Calculated properties

compound  symmetry  theory  DOS at the Fermi level (SOC included) [per eV per atom]
rhombohedral BaAgAu4In2  R-3m  DFT (r2SCAN)  0.38
rhombohedral Ti3Ta3Sb2  R32  DFT (r2SCAN)  1.13